Calculated properties

Compound	Symmetry	System	Functional	Remark	Result
Pt2CuB2 (platinum copper boride)	I4/mmm, tetragonal	-	r2SCAN	-	electric field gradient (EFG) Vzz at copper nuclei 3.25 ×10²¹ V/m²; Cu-site field-gradient asymmetry parameter 0.00; Cu quadrupolar coupling constant CQ (absolute value) 17.3 MHz; highest ν_NQR(Cu) 8.63 MHz; electric field gradient (EFG) Vzz at boron nuclei -0.92 ×10²¹ V/m²; B-site field-gradient asymmetry parameter 0.00
cubic LaAlO3	Pm-3m	-	r2SCAN	-	lowest optical-branch frequency at the BZ center (negative for an imaginary mode) 157.0 cm-1
YCu6O8	Fm-3m	dilute Ti solute	r2SCAN	it replaces Y	solution energy referenced to the solute chemical potential at saturation 0.99 eV; ΔV -11.2 Å³ per solute atom
SrLa2Pd4As4 (strontium lanthanum palladium arsenide)	Pmmm, orthorhombic	-	r2SCAN	-	ε′(633 nm) 3.9; imaginary part of the dielectric constant at a wavelength of 633 nm 14